Crystal & Space group & Theory & Remark & Electron effective mass [m_e] \\
\hline
orthorhombic CsRbAg$_{2}$SSe & Amm2, no. 38 & DFT-HSE06 & - & 0.46 \\
tetragonal HgCd(SeCN)$_{4}$ & I$\bar{4}$, no. 82 & DFT-r2SCAN & - & 1.30 \\
rhombohedral YSc$_{3}$O$_{6}$ & R$\bar{3}$, no. 148 & DFT-PBEsol & - & 1.38 \\
hexagonal CsZnP & P6$_{3}$/mmc, no. 194 & DFT-r2SCAN & - & 0.37 \\
Cs5S2F & C2/c & r2SCAN+rVV10 & - & 0.37 \\
orthorhombic LiMgIrO$_{4}$ & Imma, no. 74 & DFT-r2SCAN & - & 8.30 \\
NaNbS2 & P-6m2 & DFT-PBEsol & - & 0.52 \\
Gd2NpN4 & Pbam & DFT-r2SCAN & - & 1.30 \\
monoclinic PON & Cc, no. 9 & DFT-r2SCAN & - & 1.10 \\
K2Ag2MgBr6 & C2/m & r2SCAN+rVV10 & - & 0.38 \\
tetragonal Cs$_{2}$N$_{3}$I & P4/mbm, no. 127 & HSEsol & doubtful & 0.67 \\
BrCl2INb & Immm, no. 71 & r2SCAN+rVV10 & - & 2.90 \\
rhombohedral In$_{6}$ReO$_{12}$ & R$\bar{3}$, no. 148 & DFT-r2SCAN & - & 3.90 \\
monoclinic SrCa$_{5}$Te$_{6}$ & C2/m, no. 12 & r2SCAN+rVV10 & - & 0.37 \\
trigonal BaMg$_{2}$P$_{2}$O$_{8}$ & P$\bar{3}$, no. 147 & DFT-r2SCAN & - & 0.53 \\
orthorhombic Na$_{2}$BeTe$_{2}$ & Ibam, no. 72 & r2SCAN+rVV10 & - & 0.68 \\